Simulation summary

1. K2HgSnI4 (C2/m): r2SCAN+rVV10 formation enthalpy -0.98 eV atom⁻¹
2. Pr3Pd2Ge3 (Cmcm), no spin: DFT-r2SCAN formation enthalpy -0.98 eV atom⁻¹
3. Sc2Ru3Sn (P-3m1): DFT-PBEsol formation enthalpy -0.51 eV atom⁻¹
4. BaCoSn3 (I4mm): DFT-r2SCAN formation enthalpy -0.33 eV atom⁻¹